DFT results

| Compound | Symmetry | Functional | Result |
|---|---|---|---|
| Cs3FeO4 | Pba2 | r2SCAN+U | unit cell volume 689.8 Å³; number of formula units Z 2 |
| YInScAlN4 | Cm | PBE | unit cell volume (16 atoms) 236.2 Å³; volume per atom 14.76 Å³ |
| LuZn2 | Imma | PBEsol | unit cell volume (12 atoms) 216.9 Å³ |
| RbTlPbF4 | I4mm | r2SCAN | unit cell volume (Z = 2) 288.0 Å³ |
| As2Sb2Te3 | R-3m | rVV10 | unit cell volume (hexagonal axes) 639.2 Å³; number of atoms in the cell 21 |
| cubic perovskite KMnF3 | Pm-3m | optB88-vdW | unit cell volume (5 atoms) 73.80 Å³ |
| Co2Pd3Ni4 | C2/m | EAM (force field) | unit cell volume 224.7 Å³; number of atoms in the cell 18; volume per atom 12.48 Å³ |
| HfZrCN | R3m | PBEsol | unit cell volume (hexagonal axes, Z = 3) 144.7 Å³ |
| Ag2S (silver sulfide) | Pn-3m | PET-OMat-S (machine-learned potential) | unit cell volume (Z = 2) 161.2 Å³ |
| Au5VO4 | C2/c | r2SCAN+U | unit cell volume 1306 Å³; number of formula units Z 8 |
| NaTe2 | I4/mmm | r2SCAN+rVV10 | unit cell volume 192.4 Å³; number of atoms in the cell 6 |
| double perovskite barium zinc tungstate | - | LDA | unit cell volume (Z = 4) 514.6 Å³; volume per atom 12.86 Å³ |